DFT results

Formula; Symmetry; Theory; Result
ordered KCl0.5Br0.5; No. 166; PBEsol; unit-cell volume (hexagonal axes, 12 atoms) 393.3 Å³
Cs2AuH; No. 166; HSE06; "unit-cell volume (hexagonal axes, Z = 3) 500.6 Å³; volume per atom 41.72 Å³"